[PBEsol+DMFT] Zr2FeSi2 in P4/mbm, (100) surface, 6.1 Å film: electronic specific heat coefficient C_el/T = 14.040 mJ/(mol K²)